Simulation summary

compound; symmetry; functional; remark; magnetic moment [μB/formula unit]
B2 Co1 O6 Sn1; R3̄; PBE+U; -; 3.0
Ca2 Cu1 Mo1 N2; Pmmm; PBEsol+SOC; another spin order may be lower; 1.84